DFT results

Q: What does r2SCAN+rVV10 give for the CuAl(001)/RbLaO$_2$(0001) interface?
A: The shortest distance across is 3.23 Å and the interface dipole is 2.67 eV.